DFT results

Q: What does HSE06 hybrid DFT give for Sr2PtNiO6 [#148] (ε_biax = -1.5% in the (11-20) plane, all other strains zero)?
A: The calculated smallest valence-to-conduction band gap at the same k-point is 0.928 eV.